First-principles data

| formula | symmetry | system | experiment | method | remark | result |
|---|---|---|---|---|---|---|
| LaNb(PO4)2(SO4) | Cc | - | - | DFT-r2SCAN | - | computed band-gap energy 2.96 eV |
| Cs$_3$PCl$_7$ | P4/mbm, No. 127 | - | - | r2SCAN+rVV10 | - | density of states effective mass for electrons 5.6 m_0; effective DOS N$_c$ (T = 300 K) 3.3e+20 cm⁻³; separation between the lowest conduction band and the next one of the same spin 0.00 eV; hole effective mass m$_h$* 17 m_0; valence band DOS mass 13 m_0; effective density of states for holes at T = 300 K 1.1e+21 cm⁻³ |
| NbSe$_2$ contact to 1L-WS$_2$ | - | - | - | r2SCAN+rVV10 with HSE06 band edges | this method failed a lab check: a barrier's change between two contacts, against spectra | electron injection barrier 1.73 eV; hole injection barrier 0.336 eV |
| C$_{16}$H$_{12}$FeN$_8$ | C2/c, No. 15 | - | - | r2SCAN+rVV10 | - | modulus of rigidity 5.9 GPa; Young's modulus of elasticity 15.9 GPa; Poisson ratio (ν) 0.36; ρ$_{calc}$ 1.60 g/cm^3; bulk modulus 15.9 GPa; A$_U$ 2.5 |
| Li$_2$Sn(OH)$_6$(010) surface | P2$_1$/c, No. 14 | H-terminated, with a half layer of Li$_2$O$_4$H$_2$, H, O and Sn beneath, from the bulk band edges | - | DFT-HSE06 | - | E$_{vac}$ − E$_{CBM}$ 1.52 eV |
| Sr2VMoO6 | Cmme | - | - | DFT-HSE06 | - | max abs(m) in Mo atomic spheres 0.90 Bohr magnetons; max abs(m) in V atomic spheres 0.87 Bohr magnetons |
| Ag$_2$HgSiS$_4$ | I$\bar{4}$2m, No. 121 | - | - | DFT-HSE06 | - | computed smallest direct gap 1.74 eV; ρ$_{calc}$ 5.26 g/cm^3; E$_{hull}$ (compound itself excluded from the hull) 11 meV atom⁻¹ |
| Y$_8$IrIn$_2$ | C2/m, No. 12 | - | - | DFT-r2SCAN | - | volume-normalized absorption cross section of a small nanosphere in water (400–700 nm) 20 μm²/μm³; volume-normalized absorption cross section of a small nanosphere in water (700–1350 nm) 5.5 μm²/μm³ |
| Rb3CoO2 | Pnma | - | - | DFT-r2SCAN | - | E_above_hull 0.0 meV atom⁻¹; cohesive energy (E$_{coh}$) 3.27 eV per atom; ρ$_{calc}$ 3.94 g/cm^3 |
| Cr$_3$C | Pnma, No. 62 | - | - | DFT-r2SCAN | metallic, and in good metals electrons carry most of the heat | B/G 1.30; speed of sound (longitudinal) 7.41 km s⁻¹; v$_t$ 4.56 km s⁻¹; average elastic wave velocity v$_m$ 5.03 km s⁻¹; Debye temperature θ$_D$ 702 K; amorphous limit of the lattice thermal conductivity 2.0 W/(m K) |
| Sn$_2$IrO$_6$ | P4$_2$/mnm, No. 136 | - | - | DFT-HSE06 | - | computed smallest direct gap 1.72 eV |
| cubic Rb$_2$TeI$_6$ | - | lattice parameters and atomic positions from r2SCAN+rVV10 | - | G0W0@PBE | - | computed smallest direct gap 2.51 eV |
| In$_3$GaAl$_6$As$_6$Sb$_4$ | C2, No. 5 | -1% strain applied along the [100] axis | - | DFT-PBEsol | - | CBM effective mass 0.06 m_0 |
| Mg2InTaO6 | R3 | at 300 K | - | DFT-r2SCAN | - | cubic force at classical thermal amplitudes (% of harmonic) 15; Γ$_{4ph}$ as a percentage of Γ$_{total}$ for heat-carrying phonons 4; Wigner coherence term as a percentage of total κ$_L$ 4 |
| La2ZnGe2 | C2/m | - | - | DFT-r2SCAN | - | E$_f$ -0.83 eV per atom |
| NbTi2SiC4 | P3m1 | - | - | DFT-r2SCAN | - | lowest zone-centre optic mode frequency (negative when imaginary) 95.21 cm^-1 |
| AgP$_{15}$ | P$\bar{1}$, No. 2 | - | - | r2SCAN + SOC | The undoped crystal's own electrons and holes change the coefficient by 10 μV/K or more up to 10¹⁸ per cm³ at 900 K, and the second set's often at heavier doping and lower temperature too. Those values hang on the gap, and on giving electrons and holes the same relaxation time. r2SCAN usually makes a gap too narrow. HSE06 gives these bands a gap of 1.64 eV | intrinsic conductivity per unit relaxation time (σ/τ) at T = 600 K 9e-05 ×10¹⁸ per Ω m s; intrinsic conductivity per unit relaxation time (σ/τ) at T = 900 K 0.0069 ×10¹⁸ per Ω m s |
| COSe | R3m, No. 160 | - | - | RPA@r2SCAN | - | E$_f$ -0.37 eV per atom |
| Ca3TeO6 | P21/c | - | - | DFT-r2SCAN | - | high-frequency dielectric constant ε$_∞$ 3.43; lattice contribution to the static dielectric constant 10.3; real part of the refractive index 1.85; birefringence Δn 0.021; electronic zero-frequency reflectivity R(0) 0.089; α$_{el}$ 13.9 Å³ per formula unit |
| SrCu$_3$Sn$_2$ | C2/m, No. 12 | - | - | DFT-r2SCAN | - | absorptive part of the interband relative permittivity at 0.5 eV 54; absorptive part of the interband relative permittivity at 0.75 eV 32; absorptive part of the interband relative permittivity at 1 eV 24; absorptive part of the interband relative permittivity at 1.25 eV 18; absorptive part of the interband relative permittivity at 1.5 eV 16; absorptive part of the interband relative permittivity at 2 eV 13 |
| Na3MoO3F3 | R3 | -1.5% biaxial strain in the (0001) plane | - | DFT-r2SCAN | - | lowest zone-centre optic mode frequency (negative when imaginary) 133.8 cm^-1; average high-frequency dielectric constant 2.459; static refractive index n(0) averaged over directions 1.568; double refraction (n$_e$ − n$_o$) -0.092 |
| CsAgSnCl$_6$ | P312, No. 149 | - | - | r2SCAN+rVV10 | - | electric field gradient V$_{zz}$ at Cs -6.07 ×10²¹ V/m²; (V$_{xx}$ − V$_{yy}$)/V$_{zz}$ at the Cs site 0.00; size of the Cs NMR quadrupolar coupling C$_Q$ 0.503 MHz; position of the highest-frequency peak in the cesium NQR spectrum 0.108 MHz; electric field gradient V$_{zz}$ at Ag 2.29 ×10²¹ V/m²; (V$_{xx}$ − V$_{yy}$)/V$_{zz}$ at the Ag site 0.00 |
| Sr$_2$Cu(BO$_3$)$_2$ | C2/m, No. 12 | calculated at 600 K | - | DFT-r2SCAN | - | ω at 50% κ$_{ph}$ accumulation (100 nm grains) 86 cm^-1; ω at 90% κ$_{ph}$ accumulation (100 nm grains) 364 cm^-1 |
| CaZnOS | Cmc2$_1$, No. 36 | calculated at 300 K | - | DFT-r2SCAN | - | single-grain lattice thermal conductivity κ$_l$ (a axis, 100 nm grain) 5.3 W/(m K); lattice thermal conductivity along the b axis within a single 100 nm grain 3.2 W/(m K); κ$_L$ along c in a single 100 nm grain 3.9 W/(m K) |
| P4/nmm AgLaOS(001)/P$\bar{4}$m2 InGaSb$_2$(001) [zincblende (100)] | - | - | - | r2SCAN+rVV10 | - | shortest film–substrate distance 2.49 Å |
| SrNb$_2$ | P2$_1$/m, No. 11 | - | - | DFT-r2SCAN | - | max. atomic moment 0.08 Bohr magnetons; volume magnetization μ$_{0M}$ 0.01 T; modulus of the electron spin polarization P(E$_F$) 6 %; E(lowest non-FM order) − E(FM) 114 meV per magnetic atom |
| BaLaAlTiO$_6$ | F$\bar{4}$3m, No. 216 | - | - | DFT-r2SCAN | - | ρ$_{calc}$ 6.28 g/cm^3; E$_{hull}$ (compound itself excluded from the hull) 54 meV atom⁻¹; cohesive energy (E$_{coh}$) 6.59 eV per atom |
| CoIn4 | Im-3m | - | - | DFT-r2SCAN | - | reflectivity at 450 nm 68 %; reflectivity at 550 nm 59 %; reflectivity at 633 nm 52 %; reflectivity at 650 nm 53 % |
| alpha-Bi$_2$O$_3$ | - | pressure: 10 GPa | Bi2O3 (α, monoclinic, P21/c) at ambient pressure: band gap = 2.8 eV | DD-RSH-CAM | - | computed band-gap energy 3.31 eV |
| Tl$_2$NiH$_4$ | I4/mmm, No. 139 | - | - | PET-OMat-S (machine-learned potential) | - | E$_f$ 0.19 eV per atom |
| TaFeB | P$\bar{6}$2m, No. 189 | - | - | DFT-r2SCAN | - | Ta 5d contribution to N(E$_F$) in states per eV per Ta atom 0.44; Fe 3d contribution to N(E$_F$) in states per eV per Fe atom 0.55; B 2p contribution to N(E$_F$) in states per eV per B atom 0.13 |
| ScHfRuAl | P4mm, No. 99 | - | - | DFT-r2SCAN | - | absorptive part of the interband relative permittivity at 0.5 eV 25; absorptive part of the interband relative permittivity at 0.75 eV 27; absorptive part of the interband relative permittivity at 1 eV 24; absorptive part of the interband relative permittivity at 1.25 eV 27; absorptive part of the interband relative permittivity at 1.5 eV 28; absorptive part of the interband relative permittivity at 2 eV 29 |